Simulation summary

Fe₂Sn₁₃ [P1̄, triclinic]; r2SCAN+DMFT at 600 K with a fixed double counting; magnetic ions' share of the states at the poorer edge of the gap by DMFT, taken as 0 if there is no gap or a wide band sets it 0.00 %; electronic heat capacity coefficient by DMFT 21 mJ/(mol K²)
Ti5NbC6 [C2/m]; PBEsol+DMFT at 600 K with a fixed double counting; magnetic ions' share of the states at the poorer edge of the gap by DMFT, taken as 0 if there is no gap or a wide band sets it 0.00 %; electronic heat capacity coefficient by DMFT 6.26 mJ/(mol K²)